Computed values

diamond (carbon), interstitial C adjacent to a substitutional Al atom | HSE | acceptor ionization energy (0/-): 2.50 eV | transition level ε(0/-) measured down from the CBM: 2.81 eV | transition level ε(-/2-) measured from the VBM: 3.97 eV | transition level ε(-/2-) measured down from the CBM: 1.33 eV
beta-gallium(III) oxide, S on the O site adjacent to Mg on the Ga site | HSE | transition level ε(3+/+) measured from the VBM: 1.74 eV | transition level ε(3+/+) measured down from the CBM: 2.45 eV | transition level ε(+/-) measured from the VBM: 2.04 eV | transition level ε(+/-) measured down from the CBM: 2.15 eV
Hf3SnO8 (P2, #3), interstitial Hf | DD-RSH-CAM | transition level ε(4+/2+) measured from the VBM: 3.76 eV | transition level ε(4+/2+) measured down from the CBM: 3.04 eV
C17H17ClN2O3 (P-1), O vacancy, site 2i at 0.36 0.1 0.65 | HSE | acceptor ionization energy (0/-): 3.13 eV | transition level ε(0/-) measured down from the CBM: 0.35 eV
orthorhombic beryllium silicon nitride (Pna2_1, #33), Fe on the Be site | r2SCAN with HSE06 band edges | transition level ε(-/2-) measured from the VBM: 5.94 eV | transition level ε(-/2-) measured down from the CBM: 0.56 eV
Ca2Ge7O16 (P-4b2, #117), interstitial Ge | HSE (remark: further charges may be stable) | transition level ε(4+/2+) measured from the VBM: 2.01 eV | transition level ε(4+/2+) measured down from the CBM: 3.09 eV | transition level ε(2+/0) measured from the VBM: 3.70 eV | transition level ε(2+/0) measured down from the CBM: 1.41 eV
KErO2 (R-3m, #166), Co on the Er site | DD-RSH-CAM (remark: further charges may be stable; 4f levels left out) | transition level ε(3+/2+) measured from the VBM: 0.81 eV | transition level ε(3+/2+) measured down from the CBM: 6.53 eV | transition level ε(2+/0) measured from the VBM: 1.16 eV | transition level ε(2+/0) measured down from the CBM: 6.18 eV | acceptor ionization energy (0/-): 2.85 eV | transition level ε(0/-) measured down from the CBM: 4.49 eV
Mg2CdZnS4 (I-42m, #121), Al on the Mg site | HSE | transition level ε(+/0) measured from the VBM: 3.40 eV | donor ionization energy (+/0): 0.06 eV
BaCaMgAsP (Cmc2_1, #36), La on the Ba site | r2SCAN+rVV10 with HSE06 band edges (remark: further charges may be stable) | transition level ε(+/0) measured from the VBM: 1.29 eV | donor ionization energy (+/0): 0.02 eV
Li2B6O9F2 (Cc, #9), interstitial H | HSE | transition level ε(+/-) measured from the VBM: 4.44 eV | transition level ε(+/-) measured down from the CBM: 3.68 eV
bixbyite In2O3 (Ia-3), interstitial O next to interstitial O | r²SCAN | transition level ε(2+/+) measured from the VBM: -0.03 eV | transition level ε(+/0) measured from the VBM: 0.59 eV | transition level ε(0/2-) measured from the VBM: 1.57 eV
non-crystalline O-Sn (33.3 at.% Sn, balance O), As on the Sn site, average over sites | HSE (remark: this method failed its lab check; a learned potential made the glass; often metastable) | transition level ε(+/0) measured from the VBM: 3.30 eV | donor ionization energy (+/0): -0.97 eV | acceptor ionization energy (0/-): 2.12 eV | transition level ε(0/-) measured down from the CBM: 0.21 eV | transition level ε(+/-) measured from the VBM: 2.72 eV | transition level ε(+/-) measured down from the CBM: -0.41 eV
SrMgSbF (P4/nmm, #129), Al on the Mg site | HSE | transition level ε(+/0) measured from the VBM: 1.67 eV | donor ionization energy (+/0): 0.02 eV
NH4ScAs2O7 (P2_1/c, #14), O vacancy, 4e site (0.01, 0.52, 0.27) | HSE (remark: further charges may be stable; The perfect crystal gains by a distortion that a defect or a carrier set off in another calculation, so it is probably unstable at 0 K, and these numbers are for the undistorted form) | transition level ε(2+/0) measured from the VBM: 2.29 eV | transition level ε(2+/0) measured down from the CBM: 3.60 eV
chalcopyrite AgGaS2 (I-42d), N on S's site | HSE | acceptor ionization energy (0/-): 0.61 eV | transition level ε(0/-) measured down from the CBM: 1.66 eV
Ca4AsPO (I4mm, #107), Co on the Ca site, at (0, 0.5, 0.17) on the 4b Wyckoff position | HSE | acceptor ionization energy (0/-): 1.18 eV | transition level ε(0/-) measured down from the CBM: 0.85 eV